DFT results

According to PBEsol0+SOC, Al<sub>4</sub>GeHfO<sub>10</sub> [Amm2] has a volume of the unit cell (Z = 2) of 327.5 Å³ and a volume per atom of 10.23 Å³. According to DFT-PBE, Rb<sub>3</sub>La<sub>2</sub>H<sub>6</sub> [P-3m1] has a volume of the unit cell of 269.2 Å³ and a number of formula units Z of 1. At the DFT-HSE06 level, Co3Al2Ge2 [Immm] shows a volume of the unit cell of 174.8 Å³ and a number of atoms in the cell of 14. At the PET-MAD-S 1.6 (machine-learned potential) level, Mg<sub>2</sub>ZnS<sub>3</sub> [P-3m1] shows a volume of the unit cell of 103.2 Å³ and a number of formula units Z of 1. According to DFT-r2SCAN, ScIr<sub>2</sub>Ga [Fm-3m] has a volume of the unit cell (Z = 4) of 239.8 Å³. At the DFT-r2SCAN level, K<sub>6</sub>Hg<sub>3</sub>O [C2/m] shows a volume of the unit cell of 742.4 Å³ and a number of formula units Z of 2. At the PET-OMat-S (machine-learned potential) level, LiTaRuSi [F-43m] shows a volume of the unit cell of 220.4 Å³ and a number of formula units Z of 4. According to MACE-MPA-0 (machine-learned potential), TaNbC<sub>2</sub> [P-6m2] has a volume of the unit cell (4 atoms) of 52.24 Å³ and a volume per atom of 13.06 Å³.